Calculated properties

Task: estimate the r2SCAN+rVV10 result for Sr2LaNpP4 (strontium lanthanum neptunium phosphide) (No. 10).
Answer: ħω_p 1.51 eV, Fermi-surface rms average of v_F 3.22 ×10⁵ m/s, product of resistivity and mean free path 78.9 ×10⁻¹⁶ Ω m², smallest principal plasma frequency 0.17 eV, maximum plasma frequency 2.18 eV and ρ_0λ along the best axis 43.6 ×10⁻¹⁶ Ω m²

Q: What does DFT (r2SCAN) give for the La-Ir-Au compound La3IrAu (No. 63)?
A: The ħω_p is 2.76 eV, the Fermi-surface rms average of v_F is 3.20 ×10⁵ m/s, the product of resistivity and mean free path is 22.5 ×10⁻¹⁶ Ω m², the smallest principal plasma frequency is 2.43 eV, the maximum plasma frequency is 3.24 eV and the ρ_0λ along the best axis is 16.8 ×10⁻¹⁶ Ω m².

Task: estimate the DFT (r2SCAN) result for Sc2Rh5InGe2 (scandium rhodium indium germanide) (No. 127).
Answer: ħω_p 3.04 eV, Fermi-surface rms average of v_F 4.14 ×10⁵ m/s, product of resistivity and mean free path 24.5 ×10⁻¹⁶ Ω m², smallest principal plasma frequency 1.43 eV, maximum plasma frequency 4.85 eV and ρ_0λ along the best axis 10.0 ×10⁻¹⁶ Ω m²

Task: estimate the DFT (r2SCAN) result for ordered W0.2Mo0.8 (No. 87).
Answer: ħω_p 7.74 eV, Fermi-surface rms average of v_F 8.35 ×10⁵ m/s, product of resistivity and mean free path 7.24 ×10⁻¹⁶ Ω m², smallest principal plasma frequency 7.73 eV, maximum plasma frequency 7.75 eV and ρ_0λ along the best axis 7.18 ×10⁻¹⁶ Ω m²

Q: What does DFT (r2SCAN) give for the La-Hf-Ni compound LaHfNi10 (No. 47)?
A: The ħω_p is 3.47 eV, the Fermi-surface rms average of v_F is 2.95 ×10⁵ m/s, the product of resistivity and mean free path is 14.0 ×10⁻¹⁶ Ω m², the smallest principal plasma frequency is 2.83 eV, the maximum plasma frequency is 3.93 eV and the ρ_0λ along the best axis is 11.0 ×10⁻¹⁶ Ω m².

Q: What does DFT (r2SCAN) give for the Y-Al compound YAl8 (No. 139)?
A: The ħω_p is 6.15 eV, the Fermi-surface rms average of v_F is 8.07 ×10⁵ m/s, the product of resistivity and mean free path is 11.5 ×10⁻¹⁶ Ω m², the smallest principal plasma frequency is 6.11 eV, the maximum plasma frequency is 6.22 eV and the ρ_0λ along the best axis is 11.3 ×10⁻¹⁶ Ω m².

Q: What does DFT (r2SCAN) give for ordered Ba0.5Sr0.5 (No. 227)?
A: The ħω_p is 1.59 eV, the Fermi-surface rms average of v_F is 2.62 ×10⁵ m/s and the product of resistivity and mean free path is 57.5 ×10⁻¹⁶ Ω m².

Task: estimate the DFT (r2SCAN) result for La3Pt2Si2N3 (No. 139).
Answer: ħω_p 3.33 eV, Fermi-surface rms average of v_F 4.43 ×10⁵ m/s, product of resistivity and mean free path 20.4 ×10⁻¹⁶ Ω m², smallest principal plasma frequency 2.77 eV, maximum plasma frequency 3.58 eV and ρ_0λ along the best axis 17.9 ×10⁻¹⁶ Ω m²

Q: What does DFT (r2SCAN) give for Ca3Zn3Ga (C2/m)?
A: The ħω_p is 3.57 eV, the Fermi-surface rms average of v_F is 4.45 ×10⁵ m/s, the product of resistivity and mean free path is 18.9 ×10⁻¹⁶ Ω m², the smallest principal plasma frequency is 2.26 eV, the maximum plasma frequency is 4.54 eV and the ρ_0λ along the best axis is 12.3 ×10⁻¹⁶ Ω m².

Q: What does DFT (r2SCAN) give for AgIrCl2F4 (C2/m)?
A: The ħω_p is 1.36 eV, the Fermi-surface rms average of v_F is 1.80 ×10⁵ m/s, the product of resistivity and mean free path is 50.9 ×10⁻¹⁶ Ω m², the smallest principal plasma frequency is 0.77 eV, the maximum plasma frequency is 1.91 eV and the ρ_0λ along the best axis is 28.8 ×10⁻¹⁶ Ω m².

Task: estimate the DFT (r2SCAN) result for NiGaS2 (R3m).
Answer: ħω_p 3.19 eV, Fermi-surface rms average of v_F 4.12 ×10⁵ m/s, product of resistivity and mean free path 20.2 ×10⁻¹⁶ Ω m², smallest principal plasma frequency 1.91 eV, maximum plasma frequency 3.67 eV and ρ_0λ along the best axis 15.3 ×10⁻¹⁶ Ω m²

Task: estimate the DFT (r2SCAN) result for Sc5GeS4 (No. 87).
Answer: ħω_p 4.71 eV, Fermi-surface rms average of v_F 6.05 ×10⁵ m/s, product of resistivity and mean free path 14.1 ×10⁻¹⁶ Ω m², smallest principal plasma frequency 4.48 eV, maximum plasma frequency 5.14 eV and ρ_0λ along the best axis 12.0 ×10⁻¹⁶ Ω m²

Q: What does DFT (r2SCAN) give for the Ba-Au-Sn compound Ba2Au2Sn3 (No. 63)?
A: The ħω_p is 3.06 eV, the Fermi-surface rms average of v_F is 5.45 ×10⁵ m/s, the product of resistivity and mean free path is 30.1 ×10⁻¹⁶ Ω m², the smallest principal plasma frequency is 2.57 eV, the maximum plasma frequency is 3.67 eV and the ρ_0λ along the best axis is 20.1 ×10⁻¹⁶ Ω m².

Task: estimate the DFT (r2SCAN) result for Ba2Ag5Ge3 (barium silver germanide) (No. 115).
Answer: ħω_p 3.58 eV, Fermi-surface rms average of v_F 5.79 ×10⁵ m/s, product of resistivity and mean free path 24.3 ×10⁻¹⁶ Ω m², smallest principal plasma frequency 1.61 eV, maximum plasma frequency 4.23 eV and ρ_0λ along the best axis 17.8 ×10⁻¹⁶ Ω m²

Task: estimate the DFT (r2SCAN) result for LaNiGe3 (lanthanum nickel germanide) (No. 107).
Answer: ħω_p 4.59 eV, Fermi-surface rms average of v_F 8.36 ×10⁵ m/s, product of resistivity and mean free path 20.2 ×10⁻¹⁶ Ω m², smallest principal plasma frequency 2.61 eV, maximum plasma frequency 5.31 eV and ρ_0λ along the best axis 15.7 ×10⁻¹⁶ Ω m²

Q: What does DFT (r2SCAN) give for Zr5Ge3O (P63/mcm)?
A: The ħω_p is 2.99 eV, the Fermi-surface rms average of v_F is 3.52 ×10⁵ m/s, the product of resistivity and mean free path is 22.5 ×10⁻¹⁶ Ω m², the smallest principal plasma frequency is 2.38 eV, the maximum plasma frequency is 3.94 eV and the ρ_0λ along the best axis is 14.5 ×10⁻¹⁶ Ω m².

Task: estimate the r2SCAN+U+rVV10 result for CsCa3Cu4Cl12 (R32).
Answer: ħω_p 0.30 eV, Fermi-surface rms average of v_F 0.33 ×10⁵ m/s, product of resistivity and mean free path 218 ×10⁻¹⁶ Ω m², smallest principal plasma frequency 0.14 eV, maximum plasma frequency 0.35 eV and ρ_0λ along the best axis 162 ×10⁻¹⁶ Ω m²

Q: What does DFT (r2SCAN) give for the Zr-Ni-Zn compound ZrNiZn11 (No. 12)?
A: The ħω_p is 4.65 eV, the Fermi-surface rms average of v_F is 6.46 ×10⁵ m/s, the product of resistivity and mean free path is 15.7 ×10⁻¹⁶ Ω m², the smallest principal plasma frequency is 4.12 eV, the maximum plasma frequency is 5.47 eV and the ρ_0λ along the best axis is 12.0 ×10⁻¹⁶ Ω m².

Task: estimate the DFT (r2SCAN) result for ZrNi5Si (P4/mmm).
Answer: ħω_p 2.74 eV, Fermi-surface rms average of v_F 3.58 ×10⁵ m/s, product of resistivity and mean free path 30.5 ×10⁻¹⁶ Ω m², smallest principal plasma frequency 2.56 eV, maximum plasma frequency 2.82 eV and ρ_0λ along the best axis 29.8 ×10⁻¹⁶ Ω m²

Q: What does DFT (r2SCAN) give for the Ca-Y-Au compound CaYAu4 (No. 38)?
A: The ħω_p is 4.49 eV, the Fermi-surface rms average of v_F is 5.74 ×10⁵ m/s, the product of resistivity and mean free path is 15.5 ×10⁻¹⁶ Ω m², the smallest principal plasma frequency is 4.06 eV, the maximum plasma frequency is 4.89 eV and the ρ_0λ along the best axis is 11.6 ×10⁻¹⁶ Ω m².

Task: estimate the DFT (r2SCAN) result for La3RhSn3Ge2 (lanthanum rhodium tin germanide) (No. 189).
Answer: ħω_p 2.91 eV, Fermi-surface rms average of v_F 3.21 ×10⁵ m/s, product of resistivity and mean free path 22.2 ×10⁻¹⁶ Ω m², smallest principal plasma frequency 2.06 eV, maximum plasma frequency 3.26 eV and ρ_0λ along the best axis 19.4 ×10⁻¹⁶ Ω m²

Q: What does DFT (r2SCAN) give for Sr2Ga7Si (strontium gallium silicide) (No. 115)?
A: The ħω_p is 5.18 eV, the Fermi-surface rms average of v_F is 9.67 ×10⁵ m/s, the product of resistivity and mean free path is 19.5 ×10⁻¹⁶ Ω m², the smallest principal plasma frequency is 1.78 eV, the maximum plasma frequency is 6.21 eV and the ρ_0λ along the best axis is 13.9 ×10⁻¹⁶ Ω m².

Q: What does DFT (r2SCAN) give for the Y-Ru-Rh compound Y2Ru3Rh (No. 166)?
A: The ħω_p is 3.63 eV, the Fermi-surface rms average of v_F is 3.28 ×10⁵ m/s, the product of resistivity and mean free path is 14.1 ×10⁻¹⁶ Ω m², the smallest principal plasma frequency is 2.78 eV, the maximum plasma frequency is 3.99 eV and the ρ_0λ along the best axis is 12.1 ×10⁻¹⁶ Ω m².

Task: estimate the DFT (r2SCAN) result for the Hf-Co compound Hf7Co3 (No. 186).
Answer: ħω_p 1.66 eV, Fermi-surface rms average of v_F 1.45 ×10⁵ m/s, product of resistivity and mean free path 27.5 ×10⁻¹⁶ Ω m², smallest principal plasma frequency 1.62 eV, maximum plasma frequency 1.68 eV and ρ_0λ along the best axis 25.2 ×10⁻¹⁶ Ω m²